Calculated properties

| Compound | Symmetry | System | experiment | Functional | Remark | Result |
|---|---|---|---|---|---|---|
| trigonal In3Pt2 | P-3m1, #164 | iron replacing indium (6-fold site), 1/18 substitution | - | DFT (r2SCAN) | - | density of states N(E) averaged over approximately EF ± 0.4 eV 0.266 states/eV per atom; spin polarisation near the Fermi level -13.85 %; total spin magnetic moment of the cell 3.695 Bohr magnetons; largest atomic spin magnetic moment 3.447 Bohr magnetons |
| monoclinic La2N7P3 | C2/c, #15 | temp. 600 K | - | DFT (r2SCAN) | - | a-axis lattice thermal conductivity of a single 100 nm grain 6.0 W/mK; lattice thermal conductivity κL of an individual 100 nm crystallite along the b axis 3.2 W/mK; phonon thermal conductivity in the c direction inside one 100 nm grain 6.5 W/mK |
| Ba2YAlS5 | Cmc21 | - | - | r2SCAN+rVV10 | - | electron density-of-states effective mass 0.56 m₀; 300 K effective density of conduction-band states NC 1.1e+19 per cm³; energy separation to the next conduction band 0.41 eV; effective mass of holes 1.6 m₀; DOS effective mass m*_DOS (holes) 2.0 m₀; effective valence band density of states (300 K) 7.3e+19 per cm³ |
| cubic Cu4InMg | F-43m, #216 | - | - | r2SCAN with the coupling to phonons | - | Sommerfeld coefficient γ (r2SCAN, SOC-corrected where applicable) 8.47 mJ/(mol K²) |
| V8Ga4CN3 | P-3m1 | - | - | DFT (r2SCAN) | - | total magnetic moment per atom 0.0 Bohr magnetons per atom |
| NaCl-type holmium monoselenide | - | - | - | DFT (r2SCAN) | - | mean on-site interatomic force constant (IFC) for Ho 88 N/m; mean on-site interatomic force constant (IFC) for Se 133 N/m |
| monoclinic ClO2SrTl | P21/m, #11 | - | - | DFT (r2SCAN) | - | electron effective mass 0.70 m₀ |
| diamond-cubic germanium | Fd-3m, #227 | magnesium interstitial | - | r2SCAN with HSE06 band edges | further charges may be stable | ε(+2/+1) − Ev 0.76 eV; Ec − ε(+2/+1) 0.01 eV; ε(+1/0) − Ev 0.76 eV; donor ionization energy (+1/0) 0.00 eV |
| ZrP | R3m | - | - | r2SCAN-L | - | density of states N(E) averaged over approximately EF ± 0.2 eV 0.248 states/eV per atom; average electron speed at the Fermi level 3.302 10⁵ m/s |
| SmMnSbO | P4/nmm | - | - | DFT (r2SCAN) | - | shear modulus G 37.1 GPa; modulus of elasticity 94.6 GPa; Poisson ratio 0.27; D_calc 7.01 g cm⁻³; bulk modulus 68.7 GPa; elastic anisotropy index Aᵁ 0.32 |
| hexagonal Ga2Sc | P6/mmm, #191 | - | - | DFT (r2SCAN) | - | heat of formation -0.6 eV/atom |
| rhombohedral CuF2Li | R-3m, #166 | - | - | DFT (r2SCAN) | - | shortest Cu–F bond length 1.82 angstrom; shortest Li–F bond length 1.98 angstrom |
| SrRh2Sn2 | Cmme | Bi substituting for Sn (5-fold site), 1 in 12 | - | HSEsol | - | density of states N(E) averaged over approximately EF ± 0.4 eV 0.453 states/eV per atom |
| 3R-tantalum(IV) selenide | - | P = 6 GPa | - | r2SCAN+D3(BJ) | - | volume change -9.549 % |
| orthorhombic bismuth antimonide (BiSb) | Pmma, #51 | - | - | r2SCAN+rVV10 | - | CIELAB lightness L* 91; a* coordinate in CIELAB color space -2; b* 1; chroma in the CIE L*a*b* colour space 2 |
| monoclinic CuLa2Zn2 | C2/m, #12 | - | - | DFT (PBEsol) | - | θD from elastic constants 179.3 K |
| orthorhombic K2GaB5O10·4H2O | C2221, #20 | - | - | r2SCAN shifted to the HSE06 gap | - | refractive index along the a axis at 589 nm 1.50; refractive index nb at 589 nm 1.49; real part of the refractive index for E ∥ c at 589 nm 1.52 |
| amorphous Ge22Te66Se12 | - | - | - | r2SCAN with HSE06's shift | a learned potential made the glass | index of refraction at 1550 nm 4.121 |
| rhombohedral Bi3InS6 | R3m, #160 | - | - | HSE06+D3(BJ) | - | heat of formation -0.6 eV/atom |
| orthorhombic CSiTa2 | Immm, #71 | - | - | hybrid DFT (HSE06) | - | calculated band-gap energy 0.0 eV |
| monoclinic Nb2Se3 | P21/m, #11 | - | - | r2SCAN+D3(BJ) | - | density of states N(E) averaged over approximately EF ± 0.4 eV 0.456 states/eV per atom |
| tetragonal AlCHf2Sc | P4/mmm, #123 | - | - | DFT (r2SCAN) | - | calculated band-gap energy 0.0 eV |
| tetragonal beryllium telluride (BeTe) | P42/mnm, #136 | P = 4 GPa | BeTe (F-43m) at ambient pressure: smallest direct gap = 4.2 eV | RS-DDH | - | calculated smallest direct gap 2.849 eV |
| tetragonal AlHf4Pd | I422, #97 | - | - | DFT (r2SCAN) | - | shear modulus G 24.6 GPa; modulus of elasticity 69.4 GPa; Poisson ratio 0.41; D_calc 11.9 g cm⁻³; bulk modulus 128 GPa; elastic anisotropy index Aᵁ 1.7 |